With DFT (r2SCAN), we obtain for ReO2F3 (space group P21/c) a r²SCAN bandgap excluding SOC of 4.10 eV.

With PBEsol+DMFT, we obtain for VPt3Se5Te3 (space group P3m1) a largest persistent d-electron local moment in the paramagnet of 2.166 μ_B and a largest instantaneous d-electron local moment of 2.597 μ_B.

With r2SCAN+U+rVV10, we obtain for Fe6 Ga1 In4 Mn1 O18 (space group No. 58) (remark: the magnetic order is undecided) a maximum on-site magnetic moment of 3.83 μ_B, a magnetization of 0.00 T and an energy gain of the FM state over the most stable alternative spin configuration of -201 meV per magnetic atom.

Calculations on Er2 O4 Se1 Si1 (space group No. 57) (for T = 300 K) with DFT (r2SCAN) yield a κph of 2.8 W/(m·K), a lattice thermal conductivity without isotope scattering of 2.8 W/(m·K), a lattice thermal conductivity at a grain size of 100 nm of 2.2 W/(m·K), a lattice thermal diffusivity αL of 1.2 mm²/s, a volumetric heat capacity at constant volume of 2.29 MJ/(m³ K) and a Cv-weighted anharmonic phonon linewidth as % of frequency of 1.8.

With r2SCAN with HSE06 band edges, we obtain for a silicon vacancy defect (VSi) in O6 Si2 Ti1 (space group No. 15) a number of singly occupied orbitals in the -4 charge state of 0.00.

Calculations on C8H6N2O5W (space group No. 2) with r2SCAN+rVV10 yield a distance between the nearest nitrogen and hydrogen atoms of 1.01 Å, a distance between the nearest carbon and hydrogen atoms of 1.09 Å, a distance between the nearest carbon and oxygen atoms of 1.15 Å, a distance between the nearest carbon and nitrogen atoms of 1.33 Å and a distance between the nearest tungsten and carbon atoms of 2.00 Å.

With r2SCAN+rVV10 with HSE06 band edges, we obtain for a C(0001) [P6_3/mmc] contact to BN(0001) [P6_3/mmc] (remark: this method failed a lab check: a barrier's change between two metals on one substrate) an n-type SBH of 3.48 eV and a p-type SBH of 2.03 eV.

Calculations on Bi12 In3 Ni1 O28 (space group No. 1) with DFT (r2SCAN) yield a ΔHf of -1.2 eV per atom.

Calculations on C4 Os1 Sc3 (space group No. 12) with DFT (r2SCAN) yield a Sc 3d electron count per atom (filled states) of 1.8, a normalized first moment of the occupied Sc 3d projected density of states about EF of -3.27 eV, an Os 5d electron count per atom (filled states) of 6.8, a normalized first moment of the occupied Os 5d projected density of states about EF of -3.24 eV, a C 2p electron count per atom (filled states) of 3.3 and a normalized first moment of the occupied C 2p projected density of states about EF of -4.78 eV.

Calculations on LuZrGe (space group P4/nmm) (on the lattice of ScZrGe) with DFT (r2SCAN) yield a ρ × λ parallel to the c axis of 31.96 10⁻¹⁶ Ω m².

With MACE-MPA-0 (machine-learned potential), we obtain for Mg1 Ru4 Zr1 (space group No. 216) a minimum optical phonon frequency ω_min at the Γ point (imaginary modes negative) of -61.93 cm⁻¹.

Calculations on NbSe3(001) [P2_1/m] on HfZrO4(001) [P2_1] [ferroelectric hafnia (100)] with r2SCAN+rVV10 yield a shortest film–substrate distance of 2.65 Å and an interface dipole (ID) of -0.70 eV.